Calculated properties

Sc<sub>6</sub>In<sub>2</sub>CN in #225
functional: r²SCAN
closest Sc–N contact distance: 2.24 Å
closest Sc–C contact distance: 2.26 Å
closest Sc–In contact distance: 3.18 Å

Nb2PdTe6 in C2/m
functional: r2SCAN+rVV10
closest Pd–Te contact distance: 2.62 Å
closest Nb–Te contact distance: 2.80 Å

TiMn5Al4 in P4/mmm
functional: r²SCAN
closest Mn–Al contact distance: 2.63 Å
closest Ti–Mn contact distance: 2.64 Å

HfTaMn<sub>4</sub> in #164
functional: r²SCAN
closest Mn–Mn contact distance: 2.46 Å
closest Ta–Mn contact distance: 2.89 Å
closest Hf–Mn contact distance: 2.93 Å

BaSb<sub>2</sub>B<sub>4</sub>O<sub>12</sub> in #15
functional: r²SCAN
closest B–O contact distance: 1.36 Å
closest Sb–O contact distance: 1.94 Å
closest Ba–O contact distance: 2.81 Å

mercury(II) iodide nitrate (Hg(NO<sub>3</sub>)I) in #62
functional: r2SCAN+rVV10
closest N–O contact distance: 1.25 Å
closest Hg–O contact distance: 2.64 Å
closest Hg–I contact distance: 2.69 Å

Mg3Rh4Ge in P4/mmm
functional: r²SCAN
closest Mg–Rh contact distance: 2.60 Å
closest Rh–Ge contact distance: 2.60 Å

YMn2Al10 in Cmcm
functional: r²SCAN
closest Mn–Al contact distance: 2.56 Å
closest Al–Al contact distance: 2.60 Å
closest Y–Al contact distance: 3.13 Å

Y<sub>4</sub>Mo<sub>4</sub>O<sub>11</sub> in #55
functional: r2SCAN+U
closest Mo–O contact distance: 2.02 Å
closest Y–O contact distance: 2.24 Å

Hf2TiCo2Si3 in Cmcm
functional: r²SCAN
closest Co–Si contact distance: 2.23 Å
closest Ti–Si contact distance: 2.57 Å
closest Hf–Si contact distance: 2.70 Å

Cs<sub>2</sub>YbMgBi<sub>2</sub> in #115
functional: r2SCAN+rVV10
closest Mg–Bi contact distance: 3.11 Å
closest Yb–Bi contact distance: 3.11 Å
closest Cs–Bi contact distance: 3.98 Å

C<sub>24</sub>H<sub>30</sub>Cl<sub>2</sub>N<sub>2</sub>O<sub>6</sub> in #2
functional: r2SCAN+rVV10
closest H–N contact distance: 1.01 Å
closest H–O contact distance: 1.02 Å
closest C–H contact distance: 1.08 Å
closest C–O contact distance: 1.23 Å
closest C–C contact distance: 1.39 Å
closest C–Cl contact distance: 1.74 Å

Cs2Na2CeSe4 in #12
functional: r2SCAN+rVV10
closest Na–Se contact distance: 2.75 Å
closest Ce–Se contact distance: 2.88 Å
closest Cs–Se contact distance: 3.58 Å

Na5Hf2F13 in C2/m
functional: r²SCAN
closest Hf–F contact distance: 2.04 Å
closest Na–F contact distance: 2.28 Å

Zr3Hg in Pm-3n
functional: r²SCAN
closest Zr–Zr contact distance: 2.79 Å
closest Zr–Hg contact distance: 3.12 Å

LiMg<sub>3</sub>Ag in #63
functional: r²SCAN
closest Li–Mg contact distance: 2.86 Å
closest Mg–Ag contact distance: 2.86 Å